With LAK, we obtain for pyrochlore Ti2Y2O7 a volume of the unit cell (88 atoms) of 1053 Å³. With PET-MAD-S 1.6 (machine-learned potential), we obtain for chalcostibite-type CuSbSe2 a volume of the unit cell of 387.0 Å³, a number of formula units Z of 4 and a volume per atom of 24.19 Å³. With DFT (PBEsol), we obtain for Ni2Ru3Fe3Co8 in Fmm2 a unit cell volume (64 atoms) of 696.0 Å³ and a volume per atom of 10.88 Å³. Calculations on ZrCu2O4 in I41/a with r2SCAN+U yield a cell volume of 285.3 Å³ and a number of formula units Z of 4. With DFT (PBEsol), we obtain for GaP a conventional cell volume (8 atoms) of 160.6 Å³. With DFT (r2SCAN), we obtain for Al3GaN2Sb2 in P3m1 a unit-cell volume of 144.5 Å³ and a number of formula units Z of 1. Calculations on Mn12O17F7 in P1 with r2SCAN+U yield a unit cell volume (Z = 1) of 364.3 Å³. With DFT (r2SCAN), we obtain for In10CdCo5 in P2/m a unit-cell volume (16 atoms) of 316.3 Å³.